Simulation summary

Q: What does SevenNet-0 (machine-learned potential) give for V4RhAu3 (I4/mmm) (on the lattice of Ta4RhAu3) (remark: doubtful: it relaxed to a cell whose proportions differ from the given one's by over 8%)?
A: The min. optical phonon freq. at Γ (imag. as negative) is -128.4 1/cm.

Task: estimate the r2SCAN+U and HSE06 result for rhombohedral CrNb3(PO4)6 (R3, No. 146).
Answer: εs 10.4

Q: What does r2SCAN meta-GGA give for Cu3N2 glass (remark: a learned potential made the glass)?
A: The density is 5.719 g cm⁻³, the average CN is 7.64, the mean bond length ⟨d⟩ is 2.392 Å and the formation energy is 0.651 eV/atom.

Q: What does r2SCAN meta-GGA give for monoclinic Sc6SbSe5 (C2/m, No. 12)?
A: The ΔEf is -1.68 eV/atom.

Q: What does HSE06 + spin-orbit coupling give for p-type conduction in rhombohedral BaGa2Sb2O7 (R32, No. 155)?
A: The thermopower S with 1e+18 carriers/cm³ at 300 K is 556 μV/K, the thermopower S with 1e+19 carriers/cm³ at 300 K is 359 μV/K, the thermopower S with 1e+20 carriers/cm³ at 300 K is 176 μV/K and the thermopower S with 1e+21 carriers/cm³ at 300 K is 69 μV/K.

Task: estimate the r2SCAN meta-GGA result for rhombohedral Ca2Ni16In (R3m, No. 160).
Answer: closest Ni–Ni contact distance 2.36 Å, nearest-neighbour bond length d(Ni–In) 2.47 Å and nearest-neighbour bond length d(Ca–Ni) 2.84 Å

Q: What does r2SCAN+rVV10 give for orthorhombic K3AlSb2 (Ibam, No. 72)?
A: The valence-band separation Ev1 − Ev2 is 0.15 eV.

Task: estimate the r2SCAN with HSE06 band edges result for F_O in trigonal BaBiSbO6 (P-31c, No. 163) (remark: further charges may be stable).
Answer: number of unpaired spins in charge state +1 0.00 and number of unpaired spins in charge state 0 1

Q: What does r2SCAN+rVV10 give for CsGdMnSe3 (Cmcm) (at 300 K)?
A: The percentage ratio of third-order to harmonic forces under classical thermal sampling is 21, the % of heat-carrying phonon scattering from 4ph processes is 13 and the percentage of κ_lat carried by phonon coherences is 5.

Task: estimate the r2SCAN+U+rVV10 and HSE06 result for cubic CsMnCl3.
Answer: highest polar LO phonon frequency 276 1/cm

Q: What does r2SCAN+rVV10 give for monoclinic SrMnGe2S6 (C2/c, No. 15)?
A: The energy above the ground-state hull is 109 meV per atom, the atomization energy per atom is 4.08 eV/atom and the density is 3.23 g cm⁻³.

Q: What does r2SCAN meta-GGA give for Li2Nb2SeS3 (P3m1)?
A: The avg. Bader vol. (Li) is 3.4 Å³, the avg. Bader vol. (Nb) is 13.9 Å³, the avg. Bader vol. (Se) is 25.9 Å³ and the avg. Bader vol. (S) is 23.7 Å³.